DFT (r2SCAN) gives IrRuScSi2 [I-4m2, tetragonal] an ε2^inter(0.5 eV) of 15, an ε2^inter(0.75 eV) of 31, an ε2^inter(1 eV) of 30, an ε2^inter(1.25 eV) of 9.2, an ε2^inter(1.5 eV) of 8.9 and an ε2^inter(2 eV) of 16.

DFT (r2SCAN) predicts that SmPdP [P63/mmc] has a B0 of 120 GPa.

hybrid DFT (HSE06) gives Zn2HfSnO6 [R3] (1 + 1 superlattice) a ΔEf of -2.22 eV atom⁻¹.

DFT (r2SCAN) gives Fe4Co8GaSi3 [R-3m] a calculated band gap of 0.00 eV.

DFT (r2SCAN) gives half-Heusler ZrCoSb [F-43m] (remark: without LO-TO splitting) a highest-frequency Γ mode without LO–TO splitting of 233 cm^-1.

r2SCAN+rVV10 gives Bi2HfIn [R-3m, rhombohedral] a Hf 5d contribution to N(EF) in states per eV per Hf atom of 0.49, an In 5s contribution to N(EF) in states per eV per In atom of 0.12, an In 5p contribution to N(EF) in states per eV per In atom of 0.22, a Bi 6s contribution to N(EF) in states per eV per Bi atom of 0.016 and a Bi 6p contribution to N(EF) in states per eV per Bi atom of 0.23.

r2SCAN+DMFT at 600 K with U = 8.9 eV, paramagnetic predicts that O5SrV2 [Pmmn, orthorhombic] (u: 8.9, double counting: following, bands: r2scan, kelvin: 600) has a charge gap of the paramagnetic DMFT solution of 1.41 eV, a largest screened local moment along one axis from paramagnetic DMFT of 1.00 μB and a maximum instantaneous local moment along a single axis (DMFT) of 1.54 μB.

hybrid DFT (HSE06) gives AgBrCl2Pb [P21/m, monoclinic] a calculated band gap of 3.31 eV.

DFT (r2SCAN) gives Au4InZn3 [Pmma, orthorhombic] an intraband plasma frequency of 7.84 eV, a Fermi-surface rms average of vF of 13.3 ×10⁵ m/s, a figure of merit ρ0λ of 11.0 ×10⁻¹⁶ Ω m², an ωp,min of 7.58 eV, a highest plasma frequency ωp in any direction of 8.03 eV and a resistivity–mean free path product along the best axis of 10.6 ×10⁻¹⁶ Ω m².

r2SCAN+U predicts that MoNaO6Sr3 [C2/c, monoclinic] has a hull distance of 0.0 meV per atom and a calculated density of 5.03 g cm⁻³.

DFT (r2SCAN) gives Mg7Pd2Zn [P3m1] a ΔEf of -0.27 eV atom⁻¹.

DFT (r2SCAN) predicts that orthorhombic perovskite strontium hafnium oxide [Pnma, orthorhombic] has a calculated density of 7.64 g cm⁻³, an energy above the lowest-energy combination of other phases of -49 meV per atom and a cohesive energy (E_coh) of 6.99 eV atom⁻¹. When SrHfO3 (Pnma) is measured, the density is 7.6 g/cm³ (orthorhombic perovskite).

vdW-DF-cx gives Br4CsSTa [C2, monoclinic] a me* of 1.31 m0.

r2SCAN+rVV10 gives GeTe4Zr4 [C2/m, monoclinic] a N(EF) of 0.41 per eV per atom.

r2SCAN+rVV10 gives Cs3Pm2PrS6 [C2/m, monoclinic] an electron effective mass me* along the a direction of 0.46 m0, an electron effective mass along b of 0.47 m0 and an electron effective mass perpendicular to the ab plane of 0.60 m0.

DFT (r2SCAN) gives Ni2Cu3Zn3 [P-62m] an ε2^inter(3 eV) of 11 and an ε2^inter(5 eV) of 6.6.